Computed values

Calculations on Ir3SnPb2 in R32 with PET-OMAD-S (machine-learned potential) yield a unit cell volume (hexagonal axes, 36 atoms) of 727.3 Å³.

With r2SCAN+rVV10, we obtain for GeMo2O7 in C2/c a volume of the unit cell of 427.2 Å³, a number of atoms in the cell of 40 and a volume per atom of 10.68 Å³.